Calculations on CoFeV<sub>4</sub>O<sub>12</sub> (cobalt iron vanadium oxide) [No. 1] with r2SCAN+U yield an effective density of valence states at 300 K of 8.6e+20 per cm³, a distance to the next valence band of its spin of 1.09 eV and a distance to the valence top of the other spin of 1.32 eV.